We ran r2SCAN+rVV10 on ZrO2(100) (Pca21)/WSi2(001) (I4/mmm) (remark: carriers leaked into the film; this method missed its lab check) and found that its film's out-of-plane static permittivity is 20.9.